| Crystal | Space group | System | Theory | Result |
|---|---|---|---|---|
| scandium yttrium nitride ScY4N5 | I4/m, No. 87 | in the unit cell of ScIn4N5 | GGA-PBEsol | lowest zone-center optical phonon frequency (negative if imaginary) 136.4 1/cm |
| cesium manganese selenide CsMnSe2 | I-42d, No. 122 | - | r²SCAN | formation energy from the elements -1.0 eV atom⁻¹ |
| HfPt5Zn4 | P4/mmm | - | r²SCAN | Hf 5d PDOS at E_F (states/eV/Hf atom) 0.71; Pt 5d PDOS at E_F (states/eV/Pt atom) 0.31; Zn 3d PDOS at E_F (states/eV/Zn atom) 0.008 |
| lanthanum magnesium platinum antimonide La2MgPt4Sb3 | P-4m2, No. 115 | - | r²SCAN | formation energy from the elements -1.0 eV atom⁻¹ |
| CrHfTe4 | P2/m | - | r2SCAN+rVV10 | electronic density of states N(E_F) with SO coupling 0.33 per eV per atom |
| Na6Sn2S7 | C2/c | - | r²SCAN | tin electric field gradient (V_zz) 9.28 ×10²¹ V/m²; tin electric field gradient (EFG) asymmetry parameter 0.25 |
| VO2F·H2O | Pc | - | the RPA on parting layers (on PBEsol's orbitals, with r2SCAN+D4's spacing and relaxation) | RPA exfoliation energy 33.3 meV/Å² |
| HfVGa intermetallic | I4/mmm, No. 139 | - | r²SCAN | ω_p 2.95 eV; RMS Fermi velocity 3.74 ×10⁵ m/s; electrical resistivity times electron MFP 22.8 ×10⁻¹⁶ Ω m²; smallest intraband plasma frequency 2.80 eV; plasma frequency along the direction where it is highest 3.24 eV; figure of merit ρλ along the optimal transport axis 20.3 ×10⁻¹⁶ Ω m² |
| rubidium lanthanum yttrium sulfide Rb4La3YS8 | R-3m, No. 166 | - | r2SCAN+rVV10 | Rb RMS displacement per axis at 0 K 0.051 Å; La RMS displacement per axis at 0 K 0.037 Å; Y RMS displacement per axis at 0 K 0.041 Å; S RMS displacement per axis at 0 K 0.054 Å |
| alpha-CdSO4 | Pmn21 | - | r²SCAN | E(VB) − E(VB−1) 0.00 eV |
| calcite-type ScBO3 | R-3c | B vacancy, in the growth that favours it most | r2SCAN with HSE06 band edges | energy of defect formation with the Fermi level at the gap centre 3.00 eV |
| Fe3Zn10 intermetallic | Fmm2, No. 42 | - | r²SCAN | ω_p 4.02 eV; RMS Fermi velocity 5.08 ×10⁵ m/s; electrical resistivity times electron MFP 23.3 ×10⁻¹⁶ Ω m²; smallest intraband plasma frequency 3.98 eV; plasma frequency along the direction where it is highest 4.09 eV; figure of merit ρλ along the optimal transport axis 21.4 ×10⁻¹⁶ Ω m² |
| Ir2MnGa intermetallic | P4/mmm, No. 123 | in the unit cell of Ir2ZnGa | GGA-PBEsol | lowest zone-center optical phonon frequency (negative if imaginary) 101.3 1/cm |
| KLaGeSe4 | P21 | - | r²SCAN | lattice constant a 6.964 Å; unit cell dimension b 7.117 Å; lattice constant c 9.048 Å |
| Ti9C2O4 | P-3c1, No. 165 | - | r²SCAN | formation energy from the elements -1.8 eV atom⁻¹ |
| Hf7ZrSn8F48 | Fm-3m | - | r2SCAN0 | cell volume per atom 21 Å3/atom |